[r2SCAN+rVV10] Y6AlBi2 in P-62m: shear modulus = 33.9 GPa, Young modulus = 85.5 GPa, Poisson's ratio ν = 0.26, calculated density = 6.21 g/cm3, B = 59.5 GPa, universal elastic anisotropy index = 0.12
[DFT (r2SCAN)] SrZn2N2 in C2/m: mh* (∥ b) = 0.56 m0, hole eff. mass (20° from [10−1]) = 0.68 m0, hole eff. mass (20° from [101]) = 1.4 m0
[r2SCAN+SOC] C26H24N2O4 in P-1: valence-band spin-splitting energy = 0.00 meV, valence-band spin-splitting strength αv = 0.00 eV Å, spin-splitting energy ΔE (CB) = 0.00 meV, k-linear conduction-band spin-splitting coefficient = 0.00 eV Å
[r2SCAN+rVV10] BaCa4Se5 in C2/m: vibrational free energy at 50 K = 25 meV atom⁻¹, vibrational free energy at 100 K = 21 meV atom⁻¹, vibrational free energy at 200 K = -1 meV atom⁻¹, vibrational free energy at 298 K = -34 meV atom⁻¹, vibrational free energy at 600 K = -179 meV atom⁻¹, vibrational free energy at 1000 K = -431 meV atom⁻¹